Simulation summary

formula  space group  method  result
monticellite (calcium magnesium orthosilicate)  Pnma, no. 62  r²SCAN  unit-cell volume 339.9 Å³; number of formula units Z 4
SrTi$_{2}$O$_{4}$  Cmcm, no. 63  PBEsol  unit-cell volume (Z = 4) 311.7 Å³
PdPt$_{2}$SbTe  P2$_{1}$/m, no. 11  r²SCAN  cell volume V (10 atoms) 203.8 Å³
cobalt phosphosulfide (CoPS)  Pmn2$_{1}$, no. 31  HSE06  conventional cell volume (Z = 2) 79.98 Å³